Simulation summary

At the r2SCAN+rVV10 level, Sc2AsCl2 [#164] shows a unit-cell volume (5 atoms) of 110.3 Å³. According to PET-OMat-S (machine-learned potential), Fe5Co2MnNi2 [P4/mmm] has a volume of the unit cell of 113.6 Å³ and a number of formula units Z of 1. According to SevenNet-0 (machine-learned potential), Mg5S4Te [#119] has a unit cell volume of 501.0 Å³ and a number of atoms in the cell of 20. According to Hartree-Fock, AlSiS3 [#162] has a conventional cell volume of 200.4 Å³ and a number of atoms in the cell of 10. According to DFT-PBEsol, Li4Au2AlPb [R3m] has a volume of the unit cell (hexagonal axes) of 394.3 Å³ and a number of formula units Z of 3. At the DFT-r2SCAN level, Tl2Se5 [#12] shows a cell volume of 401.0 Å³ and a number of formula units Z of 2. At the r2SCAN+rVV10 level, Ga7Te10 [#155] shows a unit cell volume (hexagonal axes, Z = 6) of 3207 Å³. At the DFT-PBEsol level, Cd2PbSe2S2 [Fmm2] shows a conventional cell volume (28 atoms) of 767.2 Å³. At the DFT-PBE level, AgNiCu2 [#8] shows a volume of the conventional unit cell of 106.6 Å³ and a number of formula units Z of 2. According to DFT-r2SCAN, Mg2AlB2 [#187] has a cell volume of 135.1 Å³ and a number of formula units Z of 2. At the r2SCAN+rVV10 level, FeZr4Ru3Te4 [I-42m] shows a conventional cell volume (Z = 2) of 481.0 Å³. At the DFT-HSE06 level, V2AgGa [P21/m] shows a unit cell volume (Z = 2) of 117.6 Å³. According to r2SCANh, Na2Ba2Ag2Pb3Bi2Te7 [#156] has a unit cell volume (Z = 1) of 641.3 Å³ and a volume per atom of 35.63 Å³. At the BEEF-vdW level, BaCaSbF [#129] shows a unit cell volume of 247.3 Å³ and a number of formula units Z of 2. At the r2SCAN+rVV10 level, NaTl3Th2Te6 [#12] shows a unit cell volume (Z = 2) of 865.9 Å³. According to r2SCAN+rVV10, TcSbO2F8 [#14] has a unit cell volume of 668.6 Å³ and a number of formula units Z of 4.